First-principles data

Q: What does PBEsol give for WMgBa<sub>2</sub>S<sub>6</sub> [Fm-3m]?
A: The cell volume is 901.2 Å³, the number of formula units Z is 4 and the volume per atom is 22.53 Å³.

Task: estimate the CHGNet 0.3.0 (machine-learned potential) result for Be3VO4 [Pm-3m].
Answer: cell volume (8 atoms) 64.63 Å³ and volume per atom 8.078 Å³

Q: What does PBEsol give for InCu<sub>2</sub>Mg<sub>3</sub> [P4/mmm]?
A: The cell volume is 105.2 Å³ and the number of formula units Z is 1.

Task: estimate the r2SCAN result for Tc<sub>3</sub>C<sub>2</sub> [P-6m2].
Answer: cell volume (10 atoms) 106.7 Å³ and volume per atom 10.67 Å³

Q: What does PBEsol give for Zr2TiVAs2 [Immm]?
A: The cell volume is 200.1 Å³, the number of formula units Z is 2 and the volume per atom is 16.68 Å³.

Task: estimate the HSEsol result for Sn<sub>7</sub>Be<sub>16</sub>MoGe<sub>8</sub>As<sub>32</sub> [P-4].
Answer: cell volume 1310 Å³ and number of formula units Z 1

Task: estimate the r2SCAN result for Sn<sub>2</sub>Ni<sub>4</sub>Sm [I4/mcm].
Answer: cell volume 454.4 Å³ and number of atoms in the cell 28

Q: What does r2SCAN give for Fe<sub>4</sub>AsSe<sub>7</sub> [R3]?
A: The cell volume (hexagonal axes) is 583.9 Å³, the number of formula units Z is 3 and the volume per atom is 16.22 Å³.

Q: What does SevenNet-0 (machine-learned potential) give for MgHfIr2 [Fm-3m]?
A: The cell volume is 261.9 Å³ and the number of atoms in the cell is 16.

Q: What does r2SCAN give for Ca3AsBr3 [Pm-3m]?
A: The cell volume (7 atoms) is 207.8 Å³.

Q: What does PBEsol give for Zn3InPAs2 [P-6m2]?
A: The cell volume is 143.3 Å³, the number of atoms in the cell is 7 and the volume per atom is 20.47 Å³.

Task: estimate the PBEsol result for Cu<sub>3</sub>W<sub>2</sub>MoTi<sub>3</sub>Hf<sub>3</sub> [Imm2].
Answer: cell volume 381.2 Å³ and number of formula units Z 2

Task: estimate the r2SCAN+rVV10 result for Cu<sub>2</sub>Na<sub>2</sub>CsCl<sub>7</sub> [P2/c].
Answer: cell volume (Z = 2) 577.0 Å³ and volume per atom 24.04 Å³

Q: What does r2SCAN give for BaSrMg [Imma]?
A: The cell volume (12 atoms) is 575.5 Å³.

Task: estimate the PBEsol result for Pt<sub>6</sub>CrNb [P4/mmm].
Answer: cell volume 120.0 Å³ and number of atoms in the cell 8

Task: estimate the r2SCAN result for ZnCuRuV [F-43m].
Answer: cell volume 208.5 Å³ and number of atoms in the cell 16